crystal & space group & system & functional & surface electron affinity [eV] & experimental value \\
\hline
ilmenite-type LN(0001) surface & No. 148 & Li termination above 3 O, from the bulk band edges & r2SCAN & 2.5 & LiNbO3 (R3c): surface electron affinity 1.5 eV \\